crystal & symmetry & case & functional & maximum host-atom displacement [Å] \\
\hline
cubic Sr3Ta4O12 & Im-3, no. 204 & neutral B at an interstitial site, 38 atoms/cell & r2SCAN meta-GGA & 0.506 \\